Calculated properties

formula & space group & theory & averaged LO-phonon energy ELO [meV] \\
\hline
Zn5Te4Se & P3m1 & r²SCAN+rVV10 and r²SCAN & 26 \\
ZrNF & R-3m & r²SCAN & 68 \\
Ca5N2S2 & C2/m & r²SCAN & 47 \\
La2InSbO7 & Imma & r²SCAN & 60 \\